Computed values

HSE06+BSE predicts that Cs2KInF6 (space group Fm-3m, No. 225) (using the Cs2KNiF6 cell parameters) has a binding energy E_bind of the lowest momentum-direct exciton of 2.003 eV, an energy of the lowest optically active exciton of 6.862 eV and a refractive index at λ = 589 nm from the Bethe–Salpeter equation of 1.600. HSE06+BSE predicts that Ba2GaNbO6 (space group Fm-3m, No. 225) (+1.5% (111) biaxial strain) has a binding energy E_bind of the lowest momentum-direct exciton of 0.767 eV and a refractive index at λ = 589 nm from the Bethe–Salpeter equation of 2.283.